Calculated properties

According to r2SCAN+rVV10 and r2SCAN, Tl3AsSe3 in R3m has a frequency of the most intense Raman mode of 244 cm⁻¹, a percentage contribution of the strongest mode to the total integrated Raman intensity of 29, a scattering efficiency of the most intense Raman band of 8000 ×10⁻⁹ per cm per sr, a Raman efficiency (total) of 27000 ×10⁻⁹ per cm per sr and an average electronic dielectric constant of 10.55.